DFT results

| formula | space group | theory | remark | result |
|---|---|---|---|---|
| Bi2GeS5 | C2/c, monoclinic | r2SCAN+rVV10 | - | total magnetization per formula unit 0.00 μ_B |
| Au5MnSb | P4/mmm, tetragonal | DFT-r2SCAN | - | total magnetization per formula unit 0.00 μ_B |
| InZn4Na3F12 | R3, rhombohedral | r2SCAN+rVV10 | - | magnetic moment 0.00 μB per formula unit |
| Zn2Pr3Ca | P4/mmm, tetragonal | DFT-r2SCAN | 4f moments left out | total magnetic moment 0.00 μB per formula unit |
| rock-salt BaS | Fm-3m | DFT-r2SCAN | - | total magnetization per formula unit 0.00 μ_B |
| VCd2Cs3S6 | C2/c, monoclinic | DFT-r2SCAN | - | total magnetization per formula unit 0.00 μ_B |
| rock-salt YN | - | DFT-HSE06 | - | total spin moment 0.00 μB/formula unit |
| V2CaO4 | C222_1, orthorhombic | r2SCAN+U | - | net magnetic moment 0.00 μB per formula unit |